Simulation summary

hexagonal PdMgSr (P-62m) was studied in r²SCAN, where its size of the Mg NMR quadrupolar coupling C_Q equals 3.19 MHz and its highest-frequency Mg NQR line equals 0.895 MHz.
Within HSE06, a random mixed crystal of Mo0.943W0.057Se2 (R3m) is found to have a calculated E_g^SOC of 1.39 eV, a calculated smallest valence-to-conduction band separation at the same k-point of 1.89 eV and a calculated bandgap bowing coefficient b of -0.05 eV.
Within r²SCAN, CaPa2F11 (Ibam) is found to have a ΔE_f of -4.1 eV/atom.
tetragonal SnZnTi6 (P4/mmm) was studied in PET-MAD-S 1.6 (machine-learned potential), where its ΔE_f equals -0.2 eV/atom.
trigonal TaGaCo2S6 (P-3m1) was studied in r2SCAN+rVV10, where its calculated density equals 5.59 g/cm3, its energy above the lowest-energy combination of other phases equals 197 meV per atom, its cohesion energy equals 4.61 eV/atom and its DOS(E_F) equals 0.26 per eV per atom.
Within r2SCAN+rVV10, tetragonal SnMgTl2Se4 (I-42m) (temperature: 300) is found to have a largest eigenvalue of κ_lat (r2SCAN, phonon BTE, T = 300 K) of 0.95 W/(m·K), a r2SCAN-BTE orientationally averaged lattice thermal conductivity at room temperature in the isotopically pure limit of 0.53 W/(m·K), a four-phonon contribution to the total scattering rate of heat-carrying phonons at room temperature (BTE, r2SCAN) of 30.0 %, a phonon MFP at 50% of cumulative κ_L at room temperature from the Boltzmann transport equation with r2SCAN of 3.7 nm, a r2SCAN-BTE κ_l ∥ a at room temperature of 0.31 W/(m·K) and a lattice thermal cond. κ_latt ∥ b (T = 300 K, r2SCAN, Boltzmann eq.) of 0.31 W/(m·K).
Within PBEsol, a (110) slab of half-Heusler CuMgSb (F-43m) (10.9 Å film) is found to have a calculated VBM–CBM gap of 0.0 eV.
Within r²SCAN, trigonal PbCa2Te3 (P-3m1) is found to have an a of 4.552 angstrom, a c lattice constant of 11.21 angstrom, a calculated density of 5.530 g/cm3 and an avg. NN distance r_NN of 3.214 angstrom.
orthorhombic ZnAgNaF4 (Imma) was studied in r²SCAN, where its ΔE_f equals -2.3 eV/atom.
Within r²SCAN, the (001) surface of TiNiIrPt (Pmmm) (ending in NiPt over TiIr) is found to have a work function Φ of 4.6 eV.
As measured, PbO (P4/nmm) has a = 3.99, c = 5.02 Å (red, B10 type). Within HSEsol, tetragonal PbO (P4/nmm) is found to have an a of 3.935 angstrom and a c lattice constant of 5.220 angstrom.
Zr2Co3CuAl2 (P3m1) was studied in r²SCAN, where its DOS at the Fermi level equals 0.54 per eV per atom.